Simulation summary

crystal	symmetry	case	theory	remark	result
Ni3GeTe2	-	2D form, bilayer, parallel stacking, Te over Ge	rVV10	-	work function 4.44 eV
monoclinic Cu2GeS3	-	-	HSE06 with spin–orbit coupling	-	undoped Seebeck coefficient (600 K) -443 μV/K; undoped Seebeck coefficient (900 K) -220 μV/K
cubic Tm4RhIn	F-43m	-	r2SCAN	-	vibrational free energy (50 K) 17 meV/atom; vibrational free energy (100 K) 9 meV/atom; vibrational free energy (200 K) -21 meV/atom; vibrational free energy (298 K) -63 meV/atom; vibrational free energy (600 K) -236 meV/atom; vibrational free energy (1000 K) -525 meV/atom
monoclinic K2Sr2NpO6	C2/m	237Np Mössbauer effect	r2SCAN	-	isomer shift against NpAl2 (Np) -60 mm/s
orthorhombic Sc2HfZr2	Cmcm	-	r2SCAN	-	calculated band gap 0.00 eV
triclinic C26H20N2O8	P-1	-	r²SCAN+rVV10	-	elastic constant (C11) 25.8 GPa; elastic constant (C12) 13.6 GPa; elastic constant (C13) 21.4 GPa; elastic constant (C22) 19.2 GPa; elastic constant (C23) 12.8 GPa; elastic constant (C33) 23.9 GPa
hexagonal Hf4AlC2N	P6_3/mmc	-	r2SCAN	-	colour CIELAB (L*) 75; colour CIELAB (a*) -2; colour CIELAB (b*) 0.00; colour CIELAB (C*) 2
orthorhombic K3NbS4	Pnma	-	r²SCAN+rVV10	-	mean Bader basin volume (K) 21.9 Å³; mean Bader basin volume (Nb) 14.3 Å³; mean Bader basin volume (S) 37.3 Å³
tetragonal Ti4PdAg	P4/mmm	-	r2SCAN	-	states at the Fermi level 0.46 per eV per atom
tetragonal Cs3P7	P4_1	-	r²SCAN+rVV10 shifted to the HSE06 gap	-	refractive index at 589 nm (across c) 2.44; refractive index at 589 nm (along c) 2.43
hexagonal ZnO (10-10) on top of tetragonal CaWO4 (101)	-	-	r²SCAN+rVV10	-	work of separation 1.06 J/m²; shortest distance across 1.98 Å; interface dipole 1.32 eV
SrHfCu4Al2	P-6m2	-	MACE-MPA-0 (machine-learned potential)	-	formation energy -0.23 eV/atom
ordered GaP0.5As0.5	-	(110) slab, approx. thickness 10 Å, N instead of the outermost As	HISS	doubtful: the cells may differ in a second way, such as a distortion that only some of them made, so their differences needn't come from the stated change	electron affinity 4.05 eV
Sc6PtAg5	Immm	-	r2SCAN	-	elastic constant (C44) 47.5 GPa; elastic constant (C55) 26.4 GPa; elastic constant (C66) 46.8 GPa
triclinic NiGa2Se4	P1	-	r2SCAN	-	net magnetic moment 0.00 μB/atom
KTl2Np3S8	R3m	-	r²SCAN+rVV10	-	volume 30.3 Å³/atom
orthorhombic GeTe	Pnma	-	r²SCAN+rVV10	-	mean Bader charge (Ge) 0.40 e; mean Bader charge (Te) -0.40 e
orthorhombic CsAuTe	Pmma	-	r²SCAN+rVV10	-	energy above hull 0.0 meV/atom; cohesive energy 3.16 eV/atom; density 6.51 g/cm³; formation energy with spin-orbit coupling -0.774 eV/atom
monoclinic InSb2S4Cl	C2/m	F atom occupying a S lattice site, most favourable growth environment for this defect, position 4i, (x, y, z) = (0.29, 0, 0.65)	r²SCAN+rVV10 with HSE06 band edges	-	formation energy with Fermi level at valence band top (charge +1) -0.95 eV; formation energy with Fermi level at valence band top (charge -1) 2.87 eV
amorphous Al39Hf37Zr24 oxide	-	-	r²SCAN+rVV10	a learned potential made the glass	electronic dielectric constant 4.01; static dielectric constant 18.2
monoclinic UNpO5	C2/c	-	r²SCAN+U	-	sizes of spin moments (with spin-orbit coupling, U) 0.72 μB; sizes of spin moments (with spin-orbit coupling, Np) 1.65 μB
triclinic La4As2O4S5	P1	-	r2SCAN	-	electrons per atom (filled shells, As 4p) 2.3; band centre from the valence band top (filled shells, As 4p) -3.73 eV; electrons per atom (filled shells, O 2p) 4.7; band centre from the valence band top (filled shells, O 2p) -2.70 eV; electrons per atom (filled shells, S 3p) 4.5; band centre from the valence band top (filled shells, S 3p) -2.37 eV
monoclinic Na4AuBr2Cl	P2/m	-	optB88-vdW	doubtful: it includes the strain energy of another functional's geometry	formation energy -1.49 eV/atom
orthorhombic ZrMo2C	Cmmm	-	HSE06	doubtful: it includes the strain energy of another functional's geometry	formation energy -0.21 eV/atom